DFT-PBEsol gives Nb2WMoSi8 (space group Cmm2) a conventional cell volume of 333.3 Å³ and a number of atoms in the cell of 24.

HSE06+D3 gives BiN2F5 (space group Immm) a conventional cell volume (Z = 2) of 294.3 Å³.

PW91 predicts that Ti (space group I4/mmm) has a conventional cell volume (2 atoms) of 34.58 Å³.

DFT-r2SCAN gives Sr<sub>5</sub>C<sub>2</sub>Te (space group Cm, no. 8) a conventional cell volume (48 atoms) of 1817 Å³ and a volume per atom of 37.86 Å³.